DFT results

Fe-langasite Ba<sub>3</sub>Fe<sub>3</sub>TaSi<sub>2</sub>O<sub>14</sub>; r2SCAN+U; conduction-band effective mass parallel to the ab plane 15 m0; m<sub>e</sub>*[001] 9.8 m0
thallium manganese zirconium selenide Tl<sub>2</sub>MnZr<sub>2</sub>Se<sub>6</sub> (C2/m); r2SCAN+rVV10; effective mass of electrons along the crystallographic a axis 0.45 m0; electron effective mass along the b axis 1.8 m0; effective electron mass along c* 2.5 m0
K2PtS15 (Cc); r2SCAN+rVV10; electron effective mass along a direction 12° from [100] 2.0 m0; electron mass 12° off the ab-plane normal 3.7 m0; electron effective mass along the b axis 3.9 m0
iron scandium fluoride Fe<sub>2</sub>ScF<sub>9</sub> (P-3m1); r2SCAN+U; conduction-band effective mass parallel to the ab plane 22 m0
cesium titanium fluoride Cs<sub>2</sub>TiF<sub>7</sub> (C2/c); r2SCAN; electron effective mass along the b axis 8.4 m0; m<sub>e</sub>* at 3° from c 28 m0
stannic sulfite (P2<sub>1</sub>/c); r2SCAN; electron effective mass m* along a direction tilted 15° from the reciprocal axis a* 0.56 m0; electron effective mass along the b axis 0.73 m0; m<sub>e</sub>* at 15° from c 2.1 m0
MnAgBr5 (No. 1); r2SCAN+U+rVV10; electron effective mass m* along a direction tilted 14° from the reciprocal axis a* 9.9 m0; effective mass of electrons at an angle of 2° to the crystallographic b axis 15 m0
VBO<sub>4</sub> (P-1); r2SCAN; electron effective mass along a direction 9° from [100] 5.9 m0; effective mass of electrons at an angle of 6° to the crystallographic b axis 18 m0
K2HgGeBr6 (R3); r2SCAN+rVV10; conduction-band effective mass parallel to the ab plane 0.30 m0; m<sub>e</sub>*[001] 0.35 m0
Ag<sub>2</sub>ZnSiS<sub>4</sub> (Pmn2<sub>1</sub>); r2SCAN; effective mass of electrons along the crystallographic a axis 0.23 m0; m<sub>e</sub>*[001] 0.24 m0; electron effective mass along the b axis 0.25 m0
lead magnesium tin bromide PbMgSn<sub>2</sub>Br<sub>8</sub> (P2/m); r2SCAN+rVV10; electron effective mass along a direction 13° from [101] 0.34 m0; electron effective mass along the b axis 0.81 m0; electron effective mass along a direction 16° from [10−1] 1.1 m0
GaTeF (Pm); r2SCAN+rVV10; electron effective mass along the b axis 0.14 m0; electron effective mass along a direction 8° from [10−1] 1.8 m0; electron effective mass along a direction 5° from [101] 2.2 m0
K8HBr3Cl4 (R-3m); r2SCAN+rVV10; conduction-band effective mass parallel to the ab plane 0.67 m0; m<sub>e</sub>*[001] 0.69 m0
AgSbSCl2 (Cmcm); r2SCAN+rVV10; effective mass of electrons along the crystallographic a axis 0.18 m0; m<sub>e</sub>*[001] 0.41 m0; electron effective mass along the b axis 8.0 m0
cesium copper neptunium telluride CsCuNpTe<sub>3</sub> (Cmcm); r2SCAN+rVV10; effective mass of electrons along the crystallographic a axis 2.4 m0; m<sub>e</sub>*[001] 4.7 m0; electron effective mass along the b axis 10 m0
sodium palladium rhodium sulfide Na<sub>3</sub>PdRh<sub>3</sub>S<sub>8</sub> (R-3m); r2SCAN; conduction-band effective mass parallel to the ab plane 0.45 m0; m<sub>e</sub>*[001] 0.78 m0
V2O3F (Amm2); r2SCAN+U; electron effective mass along the b axis 0.78 m0; effective mass of electrons along the crystallographic a axis 2.6 m0; m<sub>e</sub>*[001] 11 m0
CdInPSe (R3m); r2SCAN+rVV10; conduction-band effective mass parallel to the ab plane 0.085 m0; m<sub>e</sub>*[001] 0.094 m0
AcMgPuO6 (P312); r2SCAN; conduction-band effective mass parallel to the ab plane 17 m0; m<sub>e</sub>*[001] 7.4 m0
ScInS3 (P21/m); r2SCAN+rVV10; electron effective mass m* along a direction tilted 4° from the reciprocal axis a* 0.64 m0; electron effective mass along the b axis 1.0 m0; m<sub>e</sub>* at 4° from c 3.2 m0
Tl<sub>3</sub>AcAs<sub>2</sub>O<sub>6</sub> (P-3m1); r2SCAN; conduction-band effective mass parallel to the ab plane 2.3 m0; m<sub>e</sub>*[001] 2.4 m0
Sr<sub>2</sub>GaGeP (P2<sub>1</sub>/m); r2SCAN+rVV10; electron effective mass along the b axis 0.31 m0; electron effective mass along a direction 20° from [101] 0.44 m0; electron effective mass along a direction 7° from [10−1] 1.3 m0
magnesium indium gallium oxide Mg<sub>3</sub>InGaO<sub>6</sub> (R3m); r2SCAN; conduction-band effective mass parallel to the ab plane 0.32 m0; m<sub>e</sub>*[001] 0.36 m0
Ca<sub>2</sub>Mn(BO<sub>3</sub>)<sub>2</sub> (P-1); r2SCAN+U; electron mass 19° off the ab-plane normal 0.62 m0; electron effective mass along a direction 25° from [110] 0.91 m0; effective mass of electrons at an angle of 13° to the crystallographic b axis 1.2 m0
Ba<sub>6</sub>N<sub>3</sub>ClF<sub>2</sub> (P-3m1); r2SCAN+rVV10; conduction-band effective mass parallel to the ab plane 0.58 m0; m<sub>e</sub>*[001] 0.84 m0
Ba<sub>2</sub>ZnTeS<sub>5</sub> (Cmc2<sub>1</sub>); r2SCAN+rVV10; effective mass of electrons along the crystallographic a axis 0.18 m0; m<sub>e</sub>*[001] 0.95 m0; electron effective mass along the b axis 44 m0
Rb<sub>5</sub>HCl<sub>4</sub> (Immm); r2SCAN+rVV10; electron effective mass along the b axis 0.55 m0; effective mass of electrons along the crystallographic a axis 0.56 m0; m<sub>e</sub>*[001] 4.0 m0
magnesium rhodium fluoride MgRhF<sub>6</sub> (R-3); r2SCAN; conduction-band effective mass parallel to the ab plane 9.1 m0; m<sub>e</sub>*[001] 6.0 m0
CaSbCl<sub>6</sub> (C2/m); r2SCAN+rVV10; electron mass 15° off the ab-plane normal 5.0 m0; electron effective mass along a direction 15° from [100] 7.3 m0; electron effective mass along the b axis 9.5 m0
Yb<sub>2</sub>Cu(SO<sub>4</sub>)<sub>2</sub>(TeO<sub>3</sub>)<sub>2</sub> (P-1); r2SCAN; electron effective mass along a direction 6° from [10−1] 26 m0; electron effective mass along a direction 12° from [1−10] 48 m0
cesium gold bromide Cs<sub>3</sub>Au<sub>2</sub>Br (P4/mmm); r2SCAN; conduction-band effective mass parallel to the ab plane 0.33 m0; m<sub>e</sub>*[001] 2.6 m0
MgMo2O5 (Cmcm); r2SCAN+U; effective mass of electrons along the crystallographic a axis 1.4 m0; m<sub>e</sub>*[001] 10 m0; electron effective mass along the b axis 35 m0